Simulation summary

## V2MoSi (Ama2)
PET-MAD-S 1.6 (machine-learned potential) results
unit cell volume (Z = 4): 213.7 Å³

## tetragonal Zr3AgZn2 (P4/mmm)
DFT (PBEsol) results
unit-cell volume: 110.2 Å³
number of formula units Z: 1